DFT results

Formula & Space group & Theory & Result \\
\hline
Pd4Se & P-421c & r2SCAN & rms displacement along one axis at 0 K (Pd) 0.040 Å; rms displacement along one axis at 0 K (Se) 0.039 Å \\
GePdSe3 & C2/m, #12 & r²SCAN+rVV10 & rms displacement along one axis at 0 K (Pd) 0.040 Å; rms displacement along one axis at 0 K (Ge) 0.043 Å; rms displacement along one axis at 0 K (Se) 0.045 Å \\
Lu4O12Zr3 & P-1, #2 & r2SCAN & rms displacement along one axis at 0 K (Lu) 0.029 Å; rms displacement along one axis at 0 K (Zr) 0.033 Å; rms displacement along one axis at 0 K (O) 0.054 Å \\
CrF5 & Pbcm, #57 & r²SCAN+U+rVV10 & rms displacement along one axis at 0 K (Cr) 0.047 Å; rms displacement along one axis at 0 K (F) 0.072 Å \\
Bi2O9Si3 & P63/m, #176 & r2SCAN & rms displacement along one axis at 0 K (Bi) 0.032 Å; rms displacement along one axis at 0 K (Si) 0.041 Å; rms displacement along one axis at 0 K (O) 0.060 Å \\
AgCoF6Ir & P-31c, #163 & r²SCAN+U & rms displacement along one axis at 0 K (Ag) 0.046 Å; rms displacement along one axis at 0 K (Co) 0.047 Å; rms displacement along one axis at 0 K (Ir) 0.034 Å; rms displacement along one axis at 0 K (F) 0.066 Å \\
B6Ba7O18Sn & R-3, #148 & r2SCAN & rms displacement along one axis at 0 K (Ba) 0.039 Å; rms displacement along one axis at 0 K (Sn) 0.032 Å; rms displacement along one axis at 0 K (B) 0.055 Å; rms displacement along one axis at 0 K (O) 0.062 Å \\
FeNaO8Se2 & C2/m, #12 & r²SCAN+U & rms displacement along one axis at 0 K (Na) 0.075 Å; rms displacement along one axis at 0 K (Fe) 0.042 Å; rms displacement along one axis at 0 K (Se) 0.037 Å; rms displacement along one axis at 0 K (O) 0.064 Å \\
CoAl2Si2 & C2/m & r2SCAN & rms displacement along one axis at 0 K (Co) 0.038 Å; rms displacement along one axis at 0 K (Al) 0.053 Å; rms displacement along one axis at 0 K (Si) 0.049 Å \\
Pt5TlSi & P4/mmm & r2SCAN & rms displacement along one axis at 0 K (Pt) 0.032 Å; rms displacement along one axis at 0 K (Tl) 0.032 Å; rms displacement along one axis at 0 K (Si) 0.046 Å \\
In2MgTi & P4/mmm, #123 & r2SCAN & rms displacement along one axis at 0 K (Mg) 0.058 Å; rms displacement along one axis at 0 K (Ti) 0.047 Å; rms displacement along one axis at 0 K (In) 0.038 Å \\
Ba2BiO6Sr & P21/c, #14 & r2SCAN & rms displacement along one axis at 0 K (Ba) 0.041 Å; rms displacement along one axis at 0 K (Sr) 0.039 Å; rms displacement along one axis at 0 K (Bi) 0.030 Å; rms displacement along one axis at 0 K (O) 0.069 Å \\
Ba3Se7Th & Imm2, #44 & r²SCAN+rVV10 & rms displacement along one axis at 0 K (Ba) 0.041 Å; rms displacement along one axis at 0 K (Th) 0.030 Å; rms displacement along one axis at 0 K (Se) 0.046 Å \\
CaF7Ta & P21/m, #11 & r2SCAN & rms displacement along one axis at 0 K (Ca) 0.053 Å; rms displacement along one axis at 0 K (Ta) 0.031 Å; rms displacement along one axis at 0 K (F) 0.064 Å \\
ZnGaPS & R3m & r2SCAN & rms displacement along one axis at 0 K (Zn) 0.047 Å; rms displacement along one axis at 0 K (Ga) 0.042 Å; rms displacement along one axis at 0 K (P) 0.047 Å; rms displacement along one axis at 0 K (S) 0.049 Å \\
Ba2Zn2Ga2Cr7Sn2O22 & P-3m1 & r²SCAN+U & rms displacement along one axis at 0 K (Ba) 0.038 Å; rms displacement along one axis at 0 K (Zn) 0.039 Å; rms displacement along one axis at 0 K (Ga) 0.035 Å; rms displacement along one axis at 0 K (Cr) 0.035 Å; rms displacement along one axis at 0 K (Sn) 0.029 Å; rms displacement along one axis at 0 K (O) 0.053 Å \\
RuSi2 & Cmce, #64 & r2SCAN & rms displacement along one axis at 0 K (Ru) 0.029 Å; rms displacement along one axis at 0 K (Si) 0.044 Å \\
GdLu7O12 & I212121, #24 & r2SCAN & rms displacement along one axis at 0 K (Gd) 0.029 Å; rms displacement along one axis at 0 K (Lu) 0.029 Å; rms displacement along one axis at 0 K (O) 0.053 Å \\
Sr2InF7 & P21/c & r2SCAN & rms displacement along one axis at 0 K (Sr) 0.040 Å; rms displacement along one axis at 0 K (In) 0.034 Å; rms displacement along one axis at 0 K (F) 0.064 Å \\
ordered In1.5Ga0.5O3 & R-3, #148 & r2SCAN & rms displacement along one axis at 0 K (In) 0.032 Å; rms displacement along one axis at 0 K (Ga) 0.036 Å; rms displacement along one axis at 0 K (O) 0.053 Å \\
B3CrO9Sr3 & R-3, #148 & r²SCAN+U & rms displacement along one axis at 0 K (Sr) 0.039 Å; rms displacement along one axis at 0 K (Cr) 0.037 Å; rms displacement along one axis at 0 K (B) 0.052 Å; rms displacement along one axis at 0 K (O) 0.057 Å \\
Al23V4 & P63/mmc, #194 & r2SCAN & rms displacement along one axis at 0 K (V) 0.038 Å; rms displacement along one axis at 0 K (Al) 0.053 Å \\
Al2GeO7Sr2 & P21, #4 & r2SCAN & rms displacement along one axis at 0 K (Sr) 0.041 Å; rms displacement along one axis at 0 K (Al) 0.044 Å; rms displacement along one axis at 0 K (Ge) 0.036 Å; rms displacement along one axis at 0 K (O) 0.058 Å \\
half-Heusler ScPtSb & F-43m & r2SCAN & rms displacement along one axis at 0 K (Sc) 0.042 Å; rms displacement along one axis at 0 K (Pt) 0.031 Å; rms displacement along one axis at 0 K (Sb) 0.033 Å \\
TiAl3-type InPd3 & I4/mmm, #139 & r2SCAN & rms displacement along one axis at 0 K (Pd) 0.038 Å; rms displacement along one axis at 0 K (In) 0.037 Å \\
SiSeS & P21/c & r²SCAN+rVV10 & rms displacement along one axis at 0 K (Si) 0.052 Å; rms displacement along one axis at 0 K (Se) 0.049 Å; rms displacement along one axis at 0 K (S) 0.059 Å \\
Sr3Ga3Ge2TaO14 & P321 & r2SCAN & rms displacement along one axis at 0 K (Sr) 0.041 Å; rms displacement along one axis at 0 K (Ga) 0.038 Å; rms displacement along one axis at 0 K (Ge) 0.036 Å; rms displacement along one axis at 0 K (Ta) 0.029 Å; rms displacement along one axis at 0 K (O) 0.059 Å \\
CsLuW2O8 & P2/c & r2SCAN & rms displacement along one axis at 0 K (Cs) 0.048 Å; rms displacement along one axis at 0 K (Lu) 0.030 Å; rms displacement along one axis at 0 K (W) 0.029 Å; rms displacement along one axis at 0 K (O) 0.058 Å \\
Hg3S4Tl2 & C2/c, #15 & r²SCAN+rVV10 & rms displacement along one axis at 0 K (Tl) 0.046 Å; rms displacement along one axis at 0 K (Hg) 0.044 Å; rms displacement along one axis at 0 K (S) 0.058 Å \\
NiO3Ti & R3c, #161 & r²SCAN+U & rms displacement along one axis at 0 K (Ni) 0.039 Å; rms displacement along one axis at 0 K (Ti) 0.038 Å; rms displacement along one axis at 0 K (O) 0.053 Å \\
AlPSi & R3m, #160 & r2SCAN & rms displacement along one axis at 0 K (Al) 0.051 Å; rms displacement along one axis at 0 K (Si) 0.049 Å; rms displacement along one axis at 0 K (P) 0.048 Å \\
C3N6Y2 & R-3c, #167 & r2SCAN & rms displacement along one axis at 0 K (Y) 0.039 Å; rms displacement along one axis at 0 K (C) 0.060 Å; rms displacement along one axis at 0 K (N) 0.068 Å \\